| formula | space group | functional | result |
|---|---|---|---|
| Cd$_{2}$Zn$_{4}$S$_{2}$TeSe$_{3}$ | Cm | r²SCAN | unit-cell volume 589.0 Å³; number of formula units Z 2 |
| Hf3In2Ga | Pmm2 | r²SCAN | unit-cell volume 1585 Å³; number of formula units Z 13; volume per atom 20.32 Å³ |